DFT results

| Compound | Symmetry | Method | Remark | Result |
|---|---|---|---|---|
| PtPdBa | Imma, no. 74 | r2SCAN meta-GGA | - | optical absorption per unit volume of a small spherical particle in water between 400 and 700 nm 16 μm²/μm³; optical absorption per unit volume of a small spherical particle in water between 700 and 1350 nm 3.4 μm²/μm³ |
| ordered Mg₀.₅Cd₀.₅S | Cmmm, no. 65 | HSE06 hybrid DFT | - | calculated energy band gap 3.31 eV |
| Ga₄Ni₂La₃ | C2/m, no. 12 | r2SCAN meta-GGA | - | mean atoms-in-molecules (AIM) basin volume for La 23.7 Å^3; mean atoms-in-molecules (AIM) basin volume for Ni 17.5 Å^3; mean atoms-in-molecules (AIM) basin volume for Ga 22.4 Å^3 |
| In₂Ba₃O₅Se | P4/mmm, no. 123 | r2SCAN with spin–orbit coupling | The undoped crystal's own electrons and holes change the coefficient by 10 μV/K or more up to 10¹⁹ per cm³ at 900 K, and the second set's often at heavier doping and lower temperature too. Those values hang on the gap, and on giving electrons and holes the same relaxation time. r2SCAN usually makes a gap too narrow. HSE06 gives these bands a gap of 1.31 eV | intrinsic σ/τ along the a axis at 600 K 0.0023 ×10¹⁸ per Ω m s; intrinsic σ/τ along the a axis at 900 K 0.053 ×10¹⁸ per Ω m s; intrinsic σ/τ along c at 600 K 0.0019 ×10¹⁸ per Ω m s; intrinsic σ/τ along c at 900 K 0.046 ×10¹⁸ per Ω m s |